Computed values

r2SCAN gives hexagonal Ti₄SiN₃ [P6₃/mmc, #194] a volumetric mass density of 4.99 g/cm^3, an energy above the convex hull of competing phases of 32 meV per atom, a cohesion energy of 6.34 eV per atom and a N(EF) of 0.45 per eV per atom.
HSEsol gives monoclinic Mg₄Cu₈Ge₄Te₁₅Cl [Cm, #8] a volumetric mass density of 5.34 g/cm^3 and an energy above the convex hull of competing phases of 61 meV per atom.